- PdGa7 in Fm-3m: HSE unit cell volume (32 atoms) 540.7 Å³
- simple cubic tin: r²SCAN unit cell volume (1 atom) 28.60 Å³, volume per atom 28.60 Å³
- Y<sub>5</sub>RhSi<sub>4</sub> in P2<sub>1</sub>/m: r²SCAN unit cell volume (20 atoms) 436.2 Å³, volume per atom 21.81 Å³
- Cd<sub>2</sub>STe in Pmc2<sub>1</sub>: r2SCAN+D3(BJ) unit cell volume 235.9 Å³, number of formula units Z 2
- Bi<sub>8</sub>Te<sub>9</sub> in R-3m: r2SCAN+rVV10 unit cell volume (hexagonal axes, 51 atoms) 1783 Å³
- Li<sub>2</sub>CdIn in F-43m: r²SCAN unit cell volume (Z = 4) 302.7 Å³
- Na<sub>2</sub>Hf<sub>2</sub>O<sub>5</sub> in P4/mmm: GGA-PBE unit cell volume 129.8 Å³, number of atoms in the cell 9, volume per atom 14.42 Å³
- LiBaSb in P4/nmm: GGA-PBEsol unit cell volume (6 atoms) 179.4 Å³